DFT results

1. Hf₂TiNi₄Ge₄ [Immm, orthorhombic], V_Hf[0], supercell size: 33 atoms: DFT (LDA) DOS within ~0.4 eV of EF 0.566 states/eV per atom
2. Bi₂Mo₃Te₃ [C2/m, monoclinic]: r²SCAN+rVV10 modulus of rigidity 12 GPa, elastic modulus 32 GPa
3. SrMn(SeO₄)₂ [R3̄, rhombohedral], T = 300 K: r²SCAN+U median phonon mean free path for heat conduction 2.1 nm, median group velocity of heat-carrying phonons 2.1 km/s, median τ of heat-carrying phonons 1.1 ps
4. TaWSi [Pnma]: DFT-r2SCAN Ta 5d contribution to N(EF) in states per eV per Ta atom 0.69, W 5d contribution to N(EF) in states per eV per W atom 0.72, Si 3p contribution to N(EF) in states per eV per Si atom 0.091
5. Mg₃Mn₄O₇ [Immm, orthorhombic]: DFT-HSE06 calculated E_gap 3.32 eV
6. Sc₂AlSi₂ [C2/m, monoclinic]: DFT-r2SCAN Sc 3d contribution to N(EF) in states per eV per Sc atom 0.55, Al 3p contribution to N(EF) in states per eV per Al atom 0.15, Si 3p contribution to N(EF) in states per eV per Si atom 0.12
7. Ca4GeSb [P4/mmm]: DFT-r2SCAN mean Bader charge on calcium atoms 1.32 e, mean Bader charge on germanium atoms -2.89 e, mean Bader charge on antimony atoms -2.38 e
8. CeYO₃ [Pnma, orthorhombic]: DFT-r2SCAN modulus of rigidity 63 GPa, elastic modulus 165 GPa
9. amorphous Ga₀.₉Ta₀.₁O₁.₆ on a GaN substrate: r²SCAN with hybrid band edges (remark: a learned potential made the glass) valence band discontinuity (barrier for holes) 1.393 eV
10. cubic In₂O₃(100) on HfO₂(001) [Pbca]: r²SCAN+rVV10 W_sep 1.76 J/m², minimum atom–atom distance between film and substrate 2.04 Å, interface dipole Δ -0.27 eV
11. Ge₃SbSe₆ glass: r²SCAN+rVV10 (remark: a learned potential made the glass; this method failed its lab check; its conductivities tend to be low) κAF at 600 K 0.171 W/(m·K)
12. Cu2ZnSiSe4 [I-4]: r²SCAN + SOC (remark: The undoped crystal's own electrons and holes change the coefficient by 10 μV/K or more up to 10¹⁸ per cm³ at 900 K, and the second set's often at heavier doping and lower temperature too. Those values hang on the gap, and on giving electrons and holes the same relaxation time. r2SCAN usually makes a gap too narrow. HSE06 gives these bands a gap of 1.87 eV) undoped a-axis Seebeck coefficient at 600 K -679 uV/K, undoped a-axis Seebeck coefficient at 900 K -453 uV/K, Seebeck coefficient along c at zero doping and T = 600 K -630 uV/K, Seebeck coefficient along c at zero doping and T = 900 K -420 uV/K
13. CaMgPtSn [Cmc21]: DFT-r2SCAN unscreened free-carrier plasma energy ħω_p 3.83 eV, unscreened plasma energy (minimum over polarisation directions) 3.36 eV, lowest-energy plasmon 12.44 eV, solar absorptance at zero transmittance 46 %, daylight transmission at 10 nm thickness 33 %, hyperbolic bandwidth 0.00 eV
14. Ca₆Co₃ScO₁₂ [C2, monoclinic]: r²SCAN+U distance to the convex hull 17 meV per atom, ρ 4.35 g/cm^3
15. SrAgGa₂Si [Imm2, orthorhombic]: DFT-r2SCAN (remark: metallic, and in good metals electrons carry most of the heat) bulk/shear modulus ratio 1.67, longitudinal sound velocity 4.50 km/s, sound velocity vT (shear mode) 2.60 km/s, mean acoustic wave velocity 2.89 km/s, Debye temperature (ΘD) 314 K, minimum lattice thermal conductivity 0.72 W/(m·K)
16. NdSiBO5 [P31]: DFT-r2SCAN me* 2.40 m0
17. Sc₂Rh₅SiB₂ [P4/mbm, tetragonal]: DFT-r2SCAN mean Bader basin volume V_Bader of Sc 9.6 Å3, mean Bader basin volume V_Bader of Rh 16.4 Å3, mean Bader basin volume V_Bader of Si 12.2 Å3, mean Bader basin volume V_Bader of B 7.7 Å3
18. Cu2Se [P43212], (102) surface: r²SCAN+rVV10 surface ionization potential 4.62 eV
19. V₂Rh₅Pt [Amm2, orthorhombic]: DFT-r2SCAN ρλ figure of merit along the worst transport axis 12.0 ×10⁻¹⁶ Ω m²
20. cubic RbCaF₃(110) on a cubic SiGe(110) substrate: r²SCAN+rVV10 with HSE06 band edges VBO (RbCaF₃ relative to SiGe) -6.23 eV, CBO (RbCaF₃ relative to SiGe) 1.48 eV
21. ordered K₀.₂₅Li₀.₇₅MnF₃ [Im3̄, cubic]: r²SCAN+U formation energy from the elements -3.00 eV/atom
22. BaSr3Be4F16 [P-4]: r²SCAN+U, scaled to measurement Mn²⁺ emission energy (r2SCAN+U) 2.58 eV
23. CaMg₅Sc₄ [P4/mmm, tetragonal], V_Mg[0] (site 3 of 3), 40-atom supercell, elemental reference states: OFR2 (remark: doubtful: it includes the strain energy of another functional's geometry) defect formation enthalpy ΔHf 1.94 eV
24. Ir₂InB [Imm2, orthorhombic]: DFT-r2SCAN unscreened free-carrier plasma energy ħω_p 4.68 eV, unscreened plasma energy (minimum over polarisation directions) 3.60 eV, lowest-energy plasmon 21.28 eV, solar absorptance at zero transmittance 46 %, daylight transmission at 10 nm thickness 23 %, hyperbolic bandwidth 0.05 eV
25. MnFe3Ni2 [C2/m], (001) surface, 10.4 Å film: MEAM (force field) surface energy σ 2.07 J/m²
26. NaSrHgBi [F4̄3m, cubic]: DFT-r2SCAN (remark: without LO-TO splitting) highest phonon wavenumber at q = 0 (without LO–TO splitting) 131 1/cm
27. VIrSi [Pnma, orthorhombic]: DFT-r2SCAN EFG Vzz (V) 1.98 ×10²¹ V/m², V-site field-gradient asymmetry parameter 0.77, V quadrupolar coupling constant CQ (absolute value) 2.49 MHz, highest zero-field quadrupole resonance frequency of the V nuclei 0.500 MHz, EFG Vzz (Si) 2.58 ×10²¹ V/m², Si-site field-gradient asymmetry parameter 0.34
28. MnGeO₄ [Cmmm, orthorhombic], (100)-oriented surface, terminated by O over MnGeO₂, from the bulk band edges: r²SCAN+U conduction band minimum below the vacuum level 6.99 eV
29. CrRh9Pt2 [P4/mmm]: DFT-r2SCAN formation energy from the elements -0.07 eV/atom
30. TlHCO2 [Pnna], electrons: r²SCAN + SOC absolute Seebeck coefficient S(T = 300 K) at doping level N = 1e+18 cm⁻³ -484 uV/K, absolute Seebeck coefficient S(T = 300 K) at doping level N = 1e+19 cm⁻³ -291 uV/K, absolute Seebeck coefficient S(T = 300 K) at doping level N = 1e+20 cm⁻³ -136 uV/K, absolute Seebeck coefficient S(T = 300 K) at doping level N = 1e+21 cm⁻³ -49 uV/K
31. Cr₄InGeN₂ [P6̄m2, hexagonal]: DFT-r2SCAN Fermi-level density of states 0.39 per eV per atom
32. Zn₂PdO₃ [Immm, orthorhombic]: r²SCAN+rVV10 ρ 6.48 g/cm^3, energy relative to the most stable decomposition products 193 meV per atom, cohesive energy Ec 3.85 eV/atom, Fermi-level density of states 0.11 per eV per atom